Computed values

formula  symmetry  functional  result
Cu₃Co₄Ru  Pmmm, no. 47  MACE-MPA-0 (machine-learned potential)  cell volume V 93.74 Å³; number of atoms in the cell 8
CuCoScF7  P-1  r2SCAN+U  cell volume V (80 atoms) 987.2 Å³
MoLi₂O₄  Fd-3m, no. 227  AM05  cell volume V 609.1 Å³; number of formula units Z 8
Hg₃ZnS₄  Cm, no. 8  DFT (PBE)  volume of the unit cell 405.3 Å³; number of formula units Z 2